Compound	Space group	Method	Result
C8H20Cl3NPd	C2/m	r²SCAN+rVV10	volume of the unit cell (Z = 4) 1319 Å³; volume per atom 9.990 Å³
WMo3S8	Imm2	PBE+D3(BJ)	volume of the unit cell 415.3 Å³; number of formula units Z 2
Cs6O2ICl	P-6m2	PBE	volume of the unit cell 412.7 Å³; number of formula units Z 1
HfTa2CN2	Immm	GAM	volume of the unit cell (Z = 2) 134.4 Å³
Ge5S4Se	C2/m	PET-OMat-S (machine-learned potential)	volume of the unit cell 413.5 Å³; number of formula units Z 2
ZnGaSe2	Pm	r²SCAN+rVV10	volume of the unit cell (16 atoms) 379.7 Å³
LaCuPdO4	C2/c	PBE	volume of the unit cell (Z = 4) 357.8 Å³; volume per atom 12.78 Å³
Y2AgF7	R-3m	r²SCAN	volume of the unit cell (hexagonal axes, 30 atoms) 437.7 Å³
MgIn2Ga	F222	PBEsol	volume of the unit cell (16 atoms) 352.5 Å³
Li2BiNbO6	R3	SevenNet-0 (machine-learned potential)	volume of the unit cell (hexagonal axes, 30 atoms) 347.5 Å³
VNbCN	P3m1	r²SCAN	volume of the unit cell (4 atoms) 39.37 Å³
Ga2AlPSb2	P3m1	PET-MAD-S 1.6 (machine-learned potential)	volume of the unit cell 156.9 Å³; number of formula units Z 1
GaTiO	P4/nmm	PBEsol	volume of the unit cell (6 atoms) 81.67 Å³
La2Ru3Os	R-3m	r²SCAN	volume of the unit cell (hexagonal axes, Z = 3) 342.7 Å³
BaAc4NiS4	Cmcm	r²SCAN	volume of the unit cell 1161 Å³; number of atoms in the cell 40
ordered Ga0.5Al0.5As	Pmn21	SevenNet-l3i5 (machine-learned potential)	volume of the unit cell (8 atoms) 190.2 Å³; volume per atom 23.78 Å³
Cd4MnTe4Se	I-4	r²SCAN+rVV10	volume of the unit cell (20 atoms) 651.2 Å³; volume per atom 32.56 Å³
ordered Mg0.5Zn0.5F2	I41md	r²SCAN	volume of the unit cell 268.6 Å³; number of atoms in the cell 24; volume per atom 11.19 Å³
CoFe	P-6m2	PBEsol	volume of the unit cell 19.63 Å³; number of formula units Z 1
ScFe2CP	Cmcm	r²SCAN	volume of the unit cell 231.0 Å³; number of formula units Z 4
Mg3Hg3Se5Te	P3m1	PBEsol	volume of the unit cell (Z = 1) 341.7 Å³
CaV2Ir2	I4/mmm	r²SCAN	volume of the unit cell (Z = 2) 182.0 Å³; volume per atom 18.20 Å³
Ni5Pb	R32	PBEsol	volume of the unit cell (hexagonal axes) 220.3 Å³; number of formula units Z 3
CaTiPt2Sn	I-4m2	PET-MAD-S 1.6 (machine-learned potential)	volume of the unit cell 208.4 Å³; number of atoms in the cell 10